{"compound": "CaNiSi", "space_group": "P21/c", "method": "r²SCAN", "PDOS(EF) of calcium 3d orbitals per eV per atom of Ca": 0.19, "PDOS(EF) of nickel 3d orbitals per eV per atom of Ni": 0.26, "PDOS(EF) of silicon 3p orbitals per eV per atom of Si": 0.29}